Calculated properties

r2SCAN run on Ra2CmOsO6 (Fm-3m) finished: mean Ra Bader volume = 25.6 Å3, average Bader volume of Cm = 16.1 Å3, mean Os Bader volume = 10.7 Å3, mean O Bader volume = 13.2 Å3
r2SCAN run on CuMoSi2 (Immm, no. 71) finished: ρ = 6.86 g/cm³, E_hull (compound itself excluded from the hull) = 329 meV per atom, E_coh per atom = 4.74 eV atom⁻¹, N(E_F) = 0.31 per eV per atom
r2SCAN+U+rVV10 run on Cr3TeI6Br (P3m1) finished: Cr magnetic moment = 3.26 μ_B, Te magnetic moment = -0.36 μ_B
PBEsol run on Pb2ZnSnTe4 (R-3m) finished: N(E) within ~0.2 eV of E_F = 0.090 states/eV per atom, G_H = 13.59 GPa, E_Hill = 37.30 GPa, C11 = 61.95 GPa, C12 = 43.34 GPa, C13 = 39.43 GPa